DFT results

[r2SCAN] monoclinic thorium iridium hydride ThIrH3 [P2_1/m]: unit cell volume = 113.3 Å³, number of formula units Z = 2
[r2SCAN+rVV10] tetragonal hafnium silver germanide HfAgGe2 [P4/nmm]: volume of the unit cell = 140.2 Å³, number of formula units Z = 2
[r2SCAN] rhombohedral Hf2N5ScSrY [R3m]: unit cell volume (hexagonal axes, Z = 3) = 395.1 Å³
[PBEsol] tetragonal barium aluminum zirconium oxide BaAl2ZrO6 [I-42m]: conventional cell volume (20 atoms) = 214.6 Å³
[LDA] rhombohedral calcium bismuth zirconium oxide CaBi2ZrO6 [R-3]: unit cell volume (hexagonal axes) = 438.6 Å³, number of formula units Z = 3
[r2SCAN+rVV10+SOC] 1T-tin(IV) selenide [P-3m1]: conventional cell volume = 79.02 Å³, number of formula units Z = 1
[r2SCAN+rVV10] Th2TlC2Te2 [P21/c]: unit cell volume (14 atoms) = 367.6 Å³
[GFN1-xTB (tight binding)] cubic Ge7Si [P-43m]: volume of the conventional unit cell = 192.3 Å³, number of formula units Z = 1
[PBEsol] Cu2Sn [P4/nmm]: unit cell volume (Z = 2) = 92.43 Å³
[SOGGA] orthorhombic Ag2HgS2SiTe2 [Fmm2]: cell volume = 823.3 Å³, number of atoms in the cell = 32, volume per atom = 25.73 Å³
[r2SCAN] orthorhombic Cd3Hg2S3Se2 [Imm2]: unit cell volume (20 atoms) = 541.4 Å³, volume per atom = 27.07 Å³
[PET-OMAD-S (machine-learned potential)] rhombohedral Ir2PtAl4 intermetallic [R-3m]: cell volume (hexagonal axes) = 312.1 Å³, number of formula units Z = 3
[r2SCAN] monoclinic stannous phosphate [P2_1/c]: unit cell volume = 899.6 Å³, number of atoms in the cell = 52
[r2SCAN+rVV10] monoclinic As2PtSi4 [Cm]: cell volume = 258.3 Å³, number of formula units Z = 2, volume per atom = 18.45 Å³
[r2SCAN] tetragonal Zr3Mn2Fe intermetallic [P4/mmm]: cell volume (6 atoms) = 109.0 Å³, volume per atom = 18.17 Å³
[r2SCAN] MnGeO3 [R3c] (remark: not the ground state): unit cell volume (hexagonal axes, 30 atoms) = 297.2 Å³, volume per atom = 9.907 Å³